First-principles data

| crystal | space group | system | method | result |
|---|---|---|---|---|
| YPdCu2AuPb | No. 8 | - | DFT (r2SCAN) | theoretical density 11.30 g/cm³; ΔE vs. competing phases 84 meV per atom; cohesive energy E_c 4.12 eV per atom; DOS at E_F 0.072 per eV per atom |
| Ba2CeBe2As4 | C2/m | - | r2SCAN+rVV10 shifted to the HSE06 gap | principal refractive index at 589 nm (axis inclined 6° to c) 3.15; real part of the refractive index for E ∥ b at 589 nm 3.53; refractive index at 589 nm for light polarized almost perpendicular to the bc plane 3.71 |
| grossular garnet Ca3Al2Si3O12 | - | calcium vacancy (VCa) | DD-RSH-CAM | (-/2-) defect level above the top of the valence band 3.22 eV; (-/2-) defect level below the bottom of the conduction band 5.96 eV |
| Ca4CuAgN2 | Amm2 | - | DFT (r2SCAN) | average Bader charge of Ca 1.38 e; average Bader charge of Cu -0.70 e; average Bader charge of Ag -0.84 e; average Bader charge of N -1.99 e |
| Gd4Ni6Al23 | No. 12 | - | DFT (r2SCAN) | stiffness matrix element C11 184 GPa; stiffness matrix element C12 49.2 GPa; stiffness matrix element C13 68.2 GPa; stiffness matrix element C22 210 GPa; stiffness matrix element C23 76.5 GPa; stiffness matrix element C33 165 GPa |
| CdSiSb2 | I-42d | electrons | HSE06 + SOC | absolute Seebeck coefficient S(T = 600 K) at doping level N = 1e+18 cm⁻³ -405 μV K⁻¹; absolute Seebeck coefficient S(T = 600 K) at doping level N = 1e+19 cm⁻³ -268 μV K⁻¹; absolute Seebeck coefficient S(T = 600 K) at doping level N = 1e+20 cm⁻³ -167 μV K⁻¹; absolute Seebeck coefficient S(T = 600 K) at doping level N = 1e+21 cm⁻³ -71 μV K⁻¹ |
| Na3AgO2 | No. 72 | holes | HSE06 + SOC | maximum S²σ/τ at 300 K for abs(S) ≥ 100 μV/K 6.2 ×10¹⁰ W/(m K² s) |
| InGaB4N6 | Cm | - | DFT-PBEsol | cell volume per atom 10 A^3/atom |
| BaMg3(CO3)4 | No. 155 | - | DFT (r2SCAN) | V_zz(Ba) -11.1 ×10²¹ V/m²; η of the EFG at Ba 0.00; absolute value of the nuclear quadrupole coupling constant of barium 63.5 MHz; highest nuclear quadrupole resonance frequency of barium 31.7 MHz; V_zz(Mg) 0.55 ×10²¹ V/m²; η of the EFG at Mg 0.36 |
| R-3m CaCN2(01-12) on R-3m Ca2AsI(10-14) | - | - | r2SCAN+rVV10 | work per unit area to separate the interface into two free surfaces 0.495 J/m^2; minimum atom–atom distance between film and substrate 2.44 angstrom; interface dipole -0.628 eV |
| Zr3IrC | No. 63 | - | DFT (r2SCAN) | unscreened Drude plasma frequency ħω_p 2.99 eV; smallest principal Drude plasma energy ħω_p 1.98 eV; lowest plasmon frequency 17.73 eV; solar-weighted absorptance of an optically thick sample 44 %; fraction of daylight transmitted by a 10-nm-thick film 25 %; hyperbolic spectral bandwidth Δ(ħω) 0.00 eV |
| monocalcium silicate-walstromite | - | holes | r2SCAN + SOC | absolute Seebeck coefficient S(T = 900 K) at doping level N = 1e+18 cm⁻³ 770 μV K⁻¹; absolute Seebeck coefficient S(T = 900 K) at doping level N = 1e+19 cm⁻³ 571 μV K⁻¹; absolute Seebeck coefficient S(T = 900 K) at doping level N = 1e+20 cm⁻³ 372 μV K⁻¹; absolute Seebeck coefficient S(T = 900 K) at doping level N = 1e+21 cm⁻³ 169 μV K⁻¹ |